Simulation summary

BaVSi2O7 (I4/m) / r2SCAN+U and HSE06 / optical dielectric constant 3.04 / ionic contribution to the dielectric constant 7.80 / refr. index 1.74 / optical birefringence 0.017 / reflectivity below the band gap 0.073 / electronic dipole polarizability 13.8 Å³ per formula unit [lab value: BaVSi2O7 (suzukiite): refractive index 1.739 (at 589 nm, single value)]
AgCu2PdF8 (C2/m) / HSE06 / optical dielectric constant 3.99 / refr. index 2.00 / optical birefringence 0.436 / reflectivity below the band gap 0.111 / electronic dipole polarizability 18.4 Å³ per formula unit
rorisite (CaClF) / HSE06 / optical dielectric constant 2.82 / refr. index 1.68 / optical birefringence 0.030 / reflectivity below the band gap 0.064 / electronic dipole polarizability 4.63 Å³ per formula unit [lab value: refractive index 1.635 (rorisite, at 589 nm, along c)]
hexagonal CaAl2O4 / HSE06 / optical dielectric constant 2.69 / refr. index 1.64 / optical birefringence 0.015 / reflectivity below the band gap 0.059 / electronic dipole polarizability 7.68 Å³ per formula unit [lab value: CaAl2O4 (P21/c): refractive index 1.643 (at 589 nm), size of the birefringence 0.02 (single crystal, at 589 nm)]
Ca4Al6CrO16 (I-4) / HSE06 / optical dielectric constant 2.56 / refr. index 1.60 / optical birefringence 0.003 / reflectivity below the band gap 0.053 / electronic dipole polarizability 32.7 Å³ per formula unit
KHg2(SO3)Cl3 (Cmc21) / HSE06 / optical dielectric constant 3.16 / refr. index 1.78 / optical birefringence 0.101 / reflectivity below the band gap 0.078 / electronic dipole polarizability 21.1 Å³ per formula unit
CoPO4 (Pnma) / r2SCAN+U and HSE06 / optical dielectric constant 4.18 / ionic contribution to the dielectric constant 9.27 / refr. index 2.04 / optical birefringence 0.352 / reflectivity below the band gap 0.118 / electronic dipole polarizability 8.23 Å³ per formula unit
RbCu2I3 (Cmcm) / r2SCAN and r2SCAN+rVV10 / optical dielectric constant 4.14 / ionic contribution to the dielectric constant 3.82 / refr. index 2.03 / optical birefringence 0.024 / reflectivity below the band gap 0.116 / electronic dipole polarizability 24.2 Å³ per formula unit
CaGaO(BO3) (Ccc2) / r2SCAN / optical dielectric constant 2.71 / ionic contribution to the dielectric constant 4.01 / refr. index 1.65 / optical birefringence 0.061 / reflectivity below the band gap 0.060 / electronic dipole polarizability 8.15 Å³ per formula unit
Sc2IrO6 (P42/mnm) / r2SCAN and HSE06 / optical dielectric constant 6.55 / ionic contribution to the dielectric constant 19.7 / refr. index 2.56 / optical birefringence 0.008 / reflectivity below the band gap 0.192 / electronic dipole polarizability 16.3 Å³ per formula unit
CsH (Cmcm) / r2SCAN and r2SCAN+rVV10 / optical dielectric constant 3.24 / ionic contribution to the dielectric constant 6.07 / refr. index 1.80 / optical birefringence 0.010 / reflectivity below the band gap 0.082 / electronic dipole polarizability 5.76 Å³ per formula unit [lab value: CsH (Fm-3m): refractive index 1.28 (at 589 nm)]
InRh5S8 (F-43m) / HSE06 / optical dielectric constant 13.7 / refr. index 3.70 / optical birefringence 0.000 / reflectivity below the band gap 0.330 / electronic dipole polarizability 49.0 Å³ per formula unit
ScAlCO (R-3m) / HSE06 / optical dielectric constant 6.94 / refr. index 2.63 / optical birefringence 0.281 / reflectivity below the band gap 0.202 / electronic dipole polarizability 7.36 Å³ per formula unit
chalcopyrite ZnGeP2 (I-42d) / LDA / optical dielectric constant 12.3 [lab value: electronic permittivity 10.07 (chalcopyrite)]
BaYAgO3 (P21/m) / r2SCAN / optical dielectric constant 4.29 / ionic contribution to the dielectric constant 8.94 / refr. index 2.07 / optical birefringence 0.068 / reflectivity below the band gap 0.122 / electronic dipole polarizability 13.9 Å³ per formula unit
La5GaSe8 (I-4) / HSE06 / optical dielectric constant 8.63 / refr. index 2.94 / optical birefringence 0.046 / reflectivity below the band gap 0.242 / electronic dipole polarizability 63.8 Å³ per formula unit
BaV3O8 (P-1) / HSE06 / optical dielectric constant 4.47 / refr. index 2.12 / optical birefringence 0.175 / reflectivity below the band gap 0.128 / electronic dipole polarizability 20.5 Å³ per formula unit
CoCO3 (R-3c) / r2SCAN+U and HSE06 / optical dielectric constant 3.28 / ionic contribution to the dielectric constant 4.11 / refr. index 1.81 / optical birefringence 0.225 / reflectivity below the band gap 0.083 / electronic dipole polarizability 4.83 Å³ per formula unit [lab value: refractive index 1.855 (at 589 nm, in the basal plane, 298 K), size of the birefringence 0.254 (sphaerocobaltite)]
VO2F (Cc) / r2SCAN / optical dielectric constant 4.90 / min ω_opt(Γ) 83 cm^-1 / highest zone-centre vibrational frequency including the LO shift 1048 cm^-1 / average frequency of the IR-active modes 197 cm^-1
HfTiO4 (P-1) / r2SCAN / optical dielectric constant 5.32 / ionic contribution to the dielectric constant 19.0 / refr. index 2.31 / optical birefringence 0.136 / reflectivity below the band gap 0.156 / electronic dipole polarizability 9.17 Å³ per formula unit [lab value: HfTiO4 (orthorhombic, Pbcn): refractive index 2.2 (film, at 550 nm, annealed, XPS Hf:Ti 0.38:0.62)]
Cs2PO3F (Pnma) / HSE06 / optical dielectric constant 2.34 / refr. index 1.53 / optical birefringence 0.026 / reflectivity below the band gap 0.044 / electronic dipole polarizability 10.8 Å³ per formula unit
Sr3Si2P4 (C2/c) / HSE06 / optical dielectric constant 7.35 / refr. index 2.71 / optical birefringence 0.117 / reflectivity below the band gap 0.213 / electronic dipole polarizability 36.2 Å³ per formula unit
CaMn3(CO3)4 (R32) / HSE06 / optical dielectric constant 2.88 / refr. index 1.70 / optical birefringence 0.194 / reflectivity below the band gap 0.067 / electronic dipole polarizability 20.3 Å³ per formula unit
Ca2PdO4 (Pbam) / r2SCAN / optical dielectric constant 5.64 / ionic contribution to the dielectric constant 6.62 / refr. index 2.37 / optical birefringence 0.521 / reflectivity below the band gap 0.166 / electronic dipole polarizability 12.6 Å³ per formula unit
Cu2CdSiSe4 (Pmn21) / r2SCAN / optical dielectric constant 8.15 / ionic contribution to the dielectric constant 2.47 / refr. index 2.85 / optical birefringence 0.077 / reflectivity below the band gap 0.231 / electronic dipole polarizability 30.1 Å³ per formula unit
Na8CeSi6O18 (R-3m) / HSE06 / optical dielectric constant 2.57 / refr. index 1.60 / optical birefringence 0.016 / reflectivity below the band gap 0.054 / electronic dipole polarizability 34.6 Å³ per formula unit
DyO(NO3) (Pcca) / r2SCANh / optical dielectric constant 3.12 / min ω_opt(Γ) 39 cm^-1 / highest zone-centre vibrational frequency including the LO shift 1715 cm^-1
Ba2Cu2S3 (C2/m) / r2SCAN and r2SCAN+rVV10 / optical dielectric constant 6.09 / ionic contribution to the dielectric constant 4.86 / refr. index 2.47 / optical birefringence 0.380 / reflectivity below the band gap 0.179 / electronic dipole polarizability 26.7 Å³ per formula unit
ZnGeTeO6 (P312) / r2SCAN / optical dielectric constant 3.90 / ionic contribution to the dielectric constant 8.80 / refr. index 1.97 / optical birefringence 0.155 / reflectivity below the band gap 0.107 / electronic dipole polarizability 11.4 Å³ per formula unit
BaMgO2 (P3121) / r2SCAN / optical dielectric constant 3.40 / ionic contribution to the dielectric constant 8.77 / refr. index 1.84 / optical birefringence 0.021 / reflectivity below the band gap 0.088 / electronic dipole polarizability 7.21 Å³ per formula unit
Li4Ta3NbO12 (R3) / HSE06 / optical dielectric constant 4.42 / refr. index 2.10 / optical birefringence 0.011 / reflectivity below the band gap 0.126 / electronic dipole polarizability 26.8 Å³ per formula unit
C10H26O6P2Sn (P-1) / r2SCAN and r2SCAN+rVV10 / optical dielectric constant 2.49 / ionic contribution to the dielectric constant 1.14 / refr. index 1.58 / optical birefringence 0.047 / reflectivity below the band gap 0.050 / electronic dipole polarizability 32.1 Å³ per formula unit